DFT results

Cu₃RbSe₂ (P3̄m1, no. 164) / r2SCAN+rVV10 / distance to the convex hull 76 meV atom⁻¹ / cohesive energy of the solid 3.57 eV atom⁻¹ / D_calc 4.60 g/cm³
Ti (P6/mmm, no. 191), at 600 K / DFT (r2SCAN) / median mean free path of heat-carrying phonons 12 nm / median group velocity vg of the heat carriers 3.3 km s⁻¹ / median lifetime of heat-carrying phonons 3.7 ps
Sr3Ag2In4 (C2/m) / DFT (r2SCAN) / C46 -3.1 GPa
diamond (C) / hybrid DFT (HSE06) / theoretical smallest valence-to-conduction band gap at the same k-point 7.000 eV [lab value: smallest direct gap 7.3 eV (diamond, Γ25'v to Γ15c)]